Simulation summary

Q: What does r2SCAN meta-GGA give for InGa3P2Bi2 (Amm2)?
A: The conventional cell volume is 433.9 Å³ and the number of formula units Z is 2.

Q: What does DFT (PBE) give for chalcopyrite CuInSe2 (I-42d)?
A: The unit cell volume is 405.2 Å³ and the number of formula units Z is 4.